DFT results

LaZrAs (space group P4/nmm)
functional: r2SCAN+rVV10
unit-cell volume: 149.0 Å³
number of formula units Z: 2

NpF4 (space group I422, tetragonal)
functional: HSE06
unit-cell volume (10 atoms): 139.2 Å³

HfZr3O8 (space group C2/c)
functional: PBE
unit-cell volume (48 atoms): 550.5 Å³
volume per atom: 11.47 Å³

Bi3S4 (space group R-3m)
functional: HSE06+D3(BJ)
unit-cell volume (hexagonal axes): 521.9 Å³
number of formula units Z: 3